Computed values

Er(SO4)(OH) in P21/c, #14; r2SCAN; stiffness coefficient c46 -9.0 GPa
Cu6AuZn5 in Immm, #71; r2SCAN; stiffness coefficient c44 92.1 GPa; stiffness coefficient c55 30.0 GPa; stiffness coefficient c66 90.5 GPa